{"compound": "Mn2Co2Ni2InGa", "space_group": "P-4m2, No. 115", "method": "DFT-r2SCAN", "energy above hull [meV/atom]": 41, "cohesive energy [eV/atom]": 4.06, "states at Fermi level [per eV per atom]": 0.29, "unenhanced Sommerfeld coefficient [mJ/(mol K²)]": 5.44, "density [g/cm³]": 8.66}
{"compound": "AgCu2TeSe", "space_group": "P21/m, No. 11", "method": "DFT-r2SCAN", "energy above hull [meV/atom]": 44, "cohesive energy [eV/atom]": 3.19, "states at Fermi level [per eV per atom]": 0.41, "unenhanced Sommerfeld coefficient [mJ/(mol K²)]": 4.85, "density [g/cm³]": 7.01, "formation energy with spin-orbit coupling [eV/atom]": -0.098}